{"formula": "Cu3O4", "sg": "Pm-3n", "xc": "r2SCAN+rVV10", "calculated density [g/cc]": 5.93, "energy above the lowest-energy combination of other phases [meV atom⁻¹]": 157, "cohesion energy [eV atom⁻¹]": 3.95, "DOS(E_F) [per eV per atom]": 0.45}
{"formula": "TiC2", "sg": "P6/mmm", "xc": "PET-OMat-S (machine-learned potential)", "remark": "doubtful: it relaxed to a cell whose proportions differ from the given one's by over 8%", "wavenumber of the lowest-lying optical phonon at the Brillouin zone centre (negative if imaginary) [cm-1]": -442.9}